r²SCAN+rVV10 with HSE06 band edges run on MoSe2/HfNBr bilayer (remark: this method failed a lab check: barrier for holes) finished: hole barrier from the lower sheet into the upper = -1.383 eV
DFT-HSE06 run on In2TiO3 (Pnma, no. 62), (100) surface, d_slab = 6.0 Å finished: surface electron affinity = 2.5 eV